DFT results

crystal  space group  system  method  result  measured
spinel Co3Se4  Fd-3m  -  r2SCAN+rVV10  density ρ 6.68 g cm⁻³; E_hull (compound itself excluded from the hull) -21 meV atom⁻¹; cohesion energy 4.03 eV/atom  density 6.166 g/cm³ (bornhardtite, calculated from X-ray cell)
Ca₄Lu₂Mn₃Al₉  C2  -  DFT-r2SCAN  density ρ 4.14 g cm⁻³; E_hull (compound itself excluded from the hull) 61 meV atom⁻¹; cohesion energy 3.59 eV/atom; D(EF) 0.53 per eV per atom  -
B1 thorium(IV) carbide  -  -  DFT-PBEsol  density ρ 10.92 g cm⁻³; E_hull (compound itself excluded from the hull) 29 meV atom⁻¹; D(EF) 0.55 per eV per atom  density 10.67 g/cm³ (NaCl type, x-ray)
Ni6MnBi  R-3m  2 + 2 superlattice  DFT-PBEsol  density ρ 10.54 g cm⁻³; mean nearest-neighbour (NN) spacing 2.486 Å; a 5.156 Å; lattice constant c 25.30 Å; average bond length from Bi to its 12 closest atoms 2.633 Å; average bond length from Mn to its 12 closest atoms 2.528 Å  -
cubic strontium nickel molybdate  -  -  r2SCAN+U  density ρ 5.79 g cm⁻³  -
TiTc₃O₁₂  R3m  -  DFT-r2SCAN  density ρ 4.09 g cm⁻³; E_hull (compound itself excluded from the hull) 99 meV atom⁻¹; cohesion energy 5.25 eV/atom; D(EF) 0.24 per eV per atom  -
Nb2O2(SO4)3  Pna21  -  r2SCAN+rVV10  density ρ 3.36 g cm⁻³; E_hull (compound itself excluded from the hull) -58 meV atom⁻¹; cohesion energy 5.21 eV/atom  -
BaBi₂SnS₆  P2₁/m  -  DFT-r2SCAN  density ρ 5.72 g cm⁻³; cohesion energy 3.59 eV/atom  -
Li5Ni2(PO4)3  P21/m  -  r2SCAN+U  density ρ 3.10 g cm⁻³; E_hull (compound itself excluded from the hull) 133 meV atom⁻¹  -
HfZrTi2Fe2Ru2  P-4m2  -  DFT-PBEsol  density ρ 9.611 g cm⁻³; mean nearest-neighbour (NN) spacing 2.670 Å; a 4.360 Å; lattice constant c 6.173 Å; ⟨dNN⟩ (Fe site, 8-fold coordination) 2.671 Å  -
amorphous SiAsSe (atomic ratio Si:As:Se = 8:36:56)  -  -  a learned potential  density ρ 3.945 g cm⁻³; atomic number density ρ0 32.349 atoms/nm³; mean coordination number ⟨r⟩ 2.526  -
amorphous Al65Si35 oxynitride with 12% N  -  -  a learned potential  density ρ 2.752 g cm⁻³; atomic number density ρ0 81.797 atoms/nm³; mean cation coordination number 4.246  -